Task: estimate the DFT (r2SCAN) result for Sc2FeAgC (P4/mmm, tetragonal).
Answer: unscreened plasma energy of free electrons 3.08 eV, least unscreened plasma energy over polarisations 2.94 eV, lowest plasmon 8.32 eV, sunlight absorbed by an opaque piece 50 %, daylight through a 10 nm film 31 % and width of hyperbolic range 0.00 eV

Task: estimate the DFT (r2SCAN) result for Ti2MnPt (P4/mmm, tetragonal).
Answer: unscreened plasma energy of free electrons 4.71 eV, least unscreened plasma energy over polarisations 3.61 eV, lowest plasmon 14.01 eV, sunlight absorbed by an opaque piece 43 %, daylight through a 10 nm film 15 % and width of hyperbolic range 0.00 eV

Task: estimate the DFT (r2SCAN) result for Sr2Au17 (R-3m, rhombohedral).
Answer: unscreened plasma energy of free electrons 4.18 eV, least unscreened plasma energy over polarisations 3.52 eV, plasmonic quality −ε1/ε2 at 633 nm 1.2, sunlight absorbed by an opaque piece 30 %, daylight through a 10 nm film 43 % and width of hyperbolic range 0.00 eV

Task: estimate the DFT (r2SCAN) result for Y3RhPt2In2Ge (Amm2).
Answer: unscreened plasma energy of free electrons 3.61 eV, least unscreened plasma energy over polarisations 2.72 eV, lowest plasmon 13.82 eV, sunlight absorbed by an opaque piece 48 %, daylight through a 10 nm film 26 % and width of hyperbolic range 0.00 eV

Task: estimate the DFT (r2SCAN) result for YZr4N6 (Cmcm).
Answer: unscreened plasma energy of free electrons 2.82 eV, least unscreened plasma energy over polarisations 1.39 eV, lowest plasmon 1.42 eV, interband onset 0.51 eV, width of clear window above plasmon 0.10 eV and sunlight absorbed by an opaque piece 66 %

Task: estimate the DFT (r2SCAN) result for CaYIn4 (Pmmm, orthorhombic).
Answer: unscreened plasma energy of free electrons 4.72 eV, least unscreened plasma energy over polarisations 4.28 eV, lowest plasmon 12.21 eV, plasmonic quality −ε1/ε2 at 633 nm 0.21, sunlight absorbed by an opaque piece 37 % and daylight through a 10 nm film 20 %

Task: estimate the DFT (r2SCAN) result for ScPtZn3 (P21/m, monoclinic).
Answer: unscreened plasma energy of free electrons 3.21 eV, least unscreened plasma energy over polarisations 2.58 eV, lowest plasmon 12.98 eV, plasmonic quality −ε1/ε2 at 633 nm 0.32, sunlight absorbed by an opaque piece 40 % and daylight through a 10 nm film 22 %

Task: estimate the DFT (r2SCAN) result for ScAu2Zn3 (P6/mmm, hexagonal).
Answer: unscreened plasma energy of free electrons 4.31 eV, least unscreened plasma energy over polarisations 3.22 eV, lowest plasmon 8.82 eV, plasmonic quality −ε1/ε2 at 633 nm 0.19, sunlight absorbed by an opaque piece 37 % and daylight through a 10 nm film 33 %

Task: estimate the DFT (r2SCAN) result for LaNb2Ga4 (I4/mmm).
Answer: unscreened plasma energy of free electrons 3.24 eV, least unscreened plasma energy over polarisations 2.86 eV, lowest plasmon 15.29 eV, sunlight absorbed by an opaque piece 47 %, daylight through a 10 nm film 21 % and width of hyperbolic range 0.00 eV

Task: estimate the DFT (r2SCAN) result for Pd8In2Sn (C2/m, monoclinic).
Answer: unscreened plasma energy of free electrons 5.83 eV, least unscreened plasma energy over polarisations 5.41 eV, plasmonic quality −ε1/ε2 at 633 nm 0.43, sunlight absorbed by an opaque piece 35 %, daylight through a 10 nm film 31 % and width of hyperbolic range 0.00 eV

Q: What does DFT (r2SCAN) give for SnTaSe2 (C2, monoclinic)?
A: The unscreened plasma energy of free electrons is 3.69 eV, the least unscreened plasma energy over polarisations is 2.47 eV, the lowest plasmon is 19.03 eV, the sunlight absorbed by an opaque piece is 47 %, the daylight through a 10 nm film is 40 % and the width of hyperbolic range is 0.00 eV.

Task: estimate the DFT (r2SCAN) result for LiSmCu2P2 (P-3m1, trigonal).
Answer: unscreened plasma energy of free electrons 2.07 eV, least unscreened plasma energy over polarisations 1.96 eV, lowest plasmon 16.43 eV, sunlight absorbed by an opaque piece 56 %, daylight through a 10 nm film 32 % and width of hyperbolic range 0.00 eV